DFT results

Crystal; Symmetry; Case; Functional; Result
Ba3TiO5; I4/mcm; Ba 3d5/2 XPS peak; HSE06; binding energy relative to the valence band maximum 774.23 eV
Ba5LaS6; C2/m; -; r²SCAN+rVV10; "imaginary part of the interband dielectric function at 3 eV 0.06; imaginary part of the interband dielectric function at 5 eV 3.7"
Ra2SrAl2As4; C2/m; -; PET-MAD-S 1.6 (machine-learned potential); lowest optical-branch frequency at the BZ center (negative for an imaginary mode) 38.76 1/cm
KEuMnO3; Cmcm; -; r²SCAN+U shifted to the HSE06 gap; "na(589 nm) 0.72; refractive index n along [010] at λ = 589 nm 1.63; n (E ∥ c, λ = 589 nm) 0.06"